DFT-r2SCAN run on Y-Fe-Ni-Al compound Y₃FeNi₂Al₃ in P6̄2m finished: density = 5.22 g/cm³, energy above competing phases = 61 meV/atom, cohesive energy = 4.57 eV/atom, states at Fermi level = 0.69 per eV per atom
DFT-r2SCAN run on Rb-Au compound Rb₄Au₉ in R3̄m finished: density = 10.32 g/cm³, cohesive energy = 2.86 eV/atom, states at Fermi level = 0.28 per eV per atom
DFT-r2SCAN run on anti-Th3P4-type Pr₄As₃ finished: density = 6.95 g/cm³, energy above competing phases = 48 meV/atom, states at Fermi level = 0.99 per eV per atom [measured: density = 7.196 g/cm³ (anti-Th3P4 type, X-ray diffraction)]
DFT-r2SCAN run on YCoSi₂ (yttrium cobalt silicide) in Cmcm finished: density = 5.26 g/cm³, energy above competing phases = -6 meV/atom, cohesive energy = 5.29 eV/atom, states at Fermi level = 0.44 per eV per atom
r²SCAN+U run on Ag2CuFeO4 in P2/m finished: density = 6.85 g/cm³
DFT-r2SCAN run on Ta₂BeB₆ (tantalum beryllium boride) in P6/mmm finished: density = 9.35 g/cm³, cohesive energy = 6.72 eV/atom, states at Fermi level = 0.18 per eV per atom
r²SCAN+U run on lithium iron(III) oxide in Fd3̄m finished: density = 4.31 g/cm³ [measured: LiFeO2 (cubic, Fm-3m): density = 4.368 g/cm³ (single crystal)]
DFT-r2SCAN run on Sr2Sb2O7 in Imma finished: density = 5.87 g/cm³, energy above competing phases = -52 meV/atom, cohesive energy = 4.93 eV/atom